Simulation summary

crystal, space group, method, unit-cell volume [Å³], number of formula units Z
In2HfO5, Cmcm, hybrid DFT (HSE06), 455.9, 4